Simulation summary

r2SCAN, for the best-conducting or the mean polarisation gives YPtGe (Pnma) (remark: above a zero of ε1 at 1.71 eV that is too damped to count) a first plasmon energy Ep (best-conducting or mean polarisation) of 15.94 eV.